Computed values

With DD-RSH-CAM, we obtain for monoclinic SrCaNi4F12 (C2/m, no. 12) a largest local spin magnetic moment μ_spin of 1.865 μ_B and a 50th-percentile optical transition energy of 24.43 eV.
Calculations on SrCrO2 (P4/mmm) (on the lattice of SrCuO2) with HSE06 yield a largest local spin magnetic moment μ_spin of 3.470 μ_B.
With LDA+U, we obtain for rhombohedral BaNiC2O6 (R-3m, no. 166) (remark: not the ground state) a largest local spin magnetic moment μ_spin of 1.813 μ_B.
Calculations on Mg2MnN3 (P-1) (-2% uniaxial strain along [001]) with PBEsol yield a largest local spin magnetic moment μ_spin of 0.936 μ_B, an energy relative to the unstrained structure of 1.330 meV/atom and a uniaxial normal stress (compression negative) of -2.091 GPa.
Calculations on vanadium incorporated on the copper sublattice in cupric molybdate-III (1 in every 4 substituted) with PBEsol (remark: not the ground state) yield a largest local spin magnetic moment μ_spin of 0.470 μ_B.
With MS0, we obtain for triclinic FeS6F2 (P-1, no. 2) (collinear AFM, moments changing sign from one (100) plane to the next) a largest local spin magnetic moment μ_spin of 3.605 μ_B.
With PBEsol, we obtain for the (100) surface of GdCuO3 (Pnma) (6.2 Å film) a largest local spin magnetic moment μ_spin of 6.849 μ_B.
Calculations on monoclinic LiFeBr2I2 (C2, no. 5) with rSCAN yield a largest local spin magnetic moment μ_spin of 3.715 μ_B.